* Pd2Ga/α-Ga2O3 (0001) contact: r2SCAN specific interfacial energy 1.64 J/m2
* trigonal Cl6 Ge1 K1 V1 (P312, No. 149): r2SCAN magnetic moment 0.22 μB/atom
* rhombohedral Ba2 La1 O6 Ta1 (R-3, No. 148), [1-100] axis strained uniaxially by +0.8%: HSE06 (remark: doubtful: the cells may differ in a second way, such as a distortion that only some of them made, so their differences needn't come from the stated change) frequency of the lowest Γ-point optical mode (negative values denote imaginary frequencies) 62.15 1/cm
* tetragonal Au1 Cl1 (I4_1/amd, No. 141): r2SCAN+rVV10 main component Vzz of the EFG tensor at Cl -19.2 ×10²¹ V/m², electric field gradient asymmetry η at the chlorine nucleus 0.22, unsigned quadrupole coupling constant (QCC) of Cl 37.9 MHz, Cl NQR frequency ν_NQR (highest line) 19.1 MHz
* orthorhombic Bi1 S3 Sb1 (Pnma, No. 62): r2SCAN and r2SCAN+rVV10 static k value 47.8
* monoclinic C12H14Cl4CuF2N2 (P2_1/c, No. 14): r2SCAN+rVV10 magnetic moment 0.03 μB/atom
* CB4Cl6O (R3m): HSE06+BSE lowest direct exciton binding energy 2.661 eV, lowest dipole-allowed exciton energy 3.434 eV, BSE refractive index at 589 nm 1.799
* LiFe2Rh3O8 (P4332), temperature: 300, grain: 50: Boltzmann equation in PET-OMat, on a structure that the potential relaxed and DFT didn't κC/(κP + κC) at 300 K (phonon BTE, ML potential) 3.15 %, 4-phonon scattering normalised by total scattering for heat-transporting modes at 300 K (phonon Boltzmann equation, MLFF) 3.0 %, cutoff MFP giving half of the total lattice thermal conductivity at 300 K by the BTE with a machine-learned force field 144.4 nm, aa component of the lattice thermal conductivity tensor at 300 K (phonon Boltzmann equation, ML interatomic potential) 13.58 W m-1 K-1, lattice thermal conductivity along the b axis at 300 K from the Boltzmann transport equation with a machine-learning potential 13.58 W m-1 K-1, lattice thermal conductivity along the c axis at 300 K (BTE, MLIP) 13.58 W m-1 K-1
* monoclinic Pb6 Se5 Te1 (C2/m, No. 12): PET-OMAD-S (machine-learned potential) (remark: without LO-TO splitting) ω_max(Γ) 128 1/cm
* monoclinic Be1 N4 Si1 Sn1 Zn1 (Pc, No. 7), Li on the Zn site: the study of a defect (r2SCAN, against HSE06's band edges, with one trapped carrier's self-interaction removed) defect formation energy (DFE) with EF at the center of the band gap, under defect-favoring growth conditions 0.84 eV
* monoclinic O1 S1 Sc1 (Cm, No. 8): PBEsol highest phonon frequency at q = 0 for the cell used in the calculation 642.1 1/cm
* monoclinic Fe6 Mn6 Zr1 (Cm, No. 8): r2SCAN mean Bader charge on zirconium atoms 1.53 e, mean Bader charge on manganese atoms 0.14 e, mean Bader charge on iron atoms -0.39 e
* Au3Zn8 (C2/m): r2SCAN imaginary part of the dielectric constant due to interband transitions at 3 eV 10, imaginary part of the dielectric constant due to interband transitions at 5 eV 3.2
* Mg3AlTe4 (P2/m): r2SCAN crystallographic density Dx 3.75 g cm⁻³, energy above the convex hull of competing phases 68 meV/atom, cohesive energy 3.07 eV per atom
* rhombohedral Cl8 Ga2 Li1 Rb1 (R-3, No. 148): r2SCAN+rVV10 valence-band hole effective mass within the ab plane 9.1 m0, c-axis hole effective mass 14 m0
* trigonal Nb2 O8 Pa1 Rb1 (P-3m1, No. 164): r2SCAN volume per atom 20.5 Å³/atom
* rhombohedral Al4 As1 In1 P4 (R3m, No. 160), [1-100] axis strained uniaxially by +2%: r2SCAN static k value 10.2
* Li3BiO(OH)4·2H2O (P-1): r2SCAN+rVV10 mean Bader charge on lithium atoms 0.91 e, mean Bader charge on bismuth atoms 1.87 e, mean Bader charge on oxygen atoms -1.34 e, mean Bader charge on hydrogen atoms 0.60 e
* half-Heusler HfIrSb: r2SCAN powder d_eff 122 pm/V, max. d_SHG (all polarizations parallel) 167 pm/V, refractive index 3.781, Miller's rule coefficient Δ 0.052 pm/V
* monoclinic In1 Ir1 Se3 (C2/m, No. 12): r2SCAN+rVV10 energy above the hull (EAH) 58 meV/atom, cohesive energy 4.14 eV per atom, crystallographic density Dx 7.58 g cm⁻³, energy of formation including the spin-orbit interaction -0.465 eV per atom
* hexagonal La2O3 (P-3m1), Si on La's site next to Zr on La's site: r2SCAN pair binding energy for Si_La[1+] + Zr_La[1+] ⇌ (Si_La–Zr_La)[2+] (positive if bound) 0.23 eV
* orthorhombic In1 Mg1 Sc2 (Cmcm, No. 63): HSE06 frequency of the lowest Γ-point optical mode (negative values denote imaginary frequencies) 60.01 1/cm
* AgTe2S (Cm): r2SCAN+SOC formation energy 0.03 eV per atom
* orthorhombic Cr1 Ir5 Mo2 (Amm2, No. 38): r2SCAN unsigned on-site spin magnetic moment (Cr, w/ SOC) 2.18 μ_B